First-principles data

- TaSi in I41md, on the lattice of TaAs: HSE12s lowest optical phonon at the zone centre (negative if imaginary) 93.56 cm⁻¹
- SrNi2Cd in R-3m: PBEsol lowest optical phonon at the zone centre (negative if imaginary) 66.52 cm⁻¹
- monoclinic Ca2N2Cl in C2/c, No. 15: PET-OMAD-S (machine-learned potential) lowest optical phonon at the zone centre (negative if imaginary) 90.16 cm⁻¹
- rhombohedral intermetallic Mg3VIr4 in R-3m, No. 166: SevenNet-0 (machine-learned potential) lowest optical phonon at the zone centre (negative if imaginary) 65.07 cm⁻¹
- orthorhombic palladium tetrafluoride in Fdd2, No. 43, (001) plane strained biaxially by +2.4%: r²SCAN+D3(BJ)-ATM lowest optical phonon at the zone centre (negative if imaginary) 61.30 cm⁻¹
- CaAg2In in Fm-3m, at 3 GPa: r2SCAN lowest optical phonon at the zone centre (negative if imaginary) 76.96 cm⁻¹
- orthorhombic ordered BeTe0.75Se0.25 in Amm2, No. 38, (010) plane strained biaxially by +3%: HISS lowest optical phonon at the zone centre (negative if imaginary) 34.83 cm⁻¹
- rhombohedral ordered CdS0.2Se0.6Te0.2 in R3m, No. 160: r2SCAN lowest optical phonon at the zone centre (negative if imaginary) 22.04 cm⁻¹
- orthorhombic Cd3STe2 in Imm2, No. 44, (001) plane strained biaxially by -2%: PET-OMAD-S+D3(BJ) (machine-learned potential) lowest optical phonon at the zone centre (negative if imaginary) 26.83 cm⁻¹
- high-temperature tetragonal niobium oxyphosphate, (100) plane strained biaxially by +1.6%: PBEsol lowest optical phonon at the zone centre (negative if imaginary) 67.36 cm⁻¹
- Cd4Zn2Se2Te3S in P1, +1% biaxial strain in the (100) plane: r2SCAN lowest optical phonon at the zone centre (negative if imaginary) 36.14 cm⁻¹
- orthorhombic magnesium orthogermanate in Imma, No. 74, +1% uniaxial strain parallel to [001]: r2SCAN lowest optical phonon at the zone centre (negative if imaginary) 159.3 cm⁻¹